At the r²SCAN level, tetragonal LaNi2RuB (space group P4/mmm) shows an E_hull of 114 meV atom⁻¹, an energy of cohesion of 5.45 eV per atom, a density of states at the Fermi level of 0.26 per eV per atom, a bare Sommerfeld coefficient of 3.10 mJ/(mol K²) and a density of 8.66 g/cm3.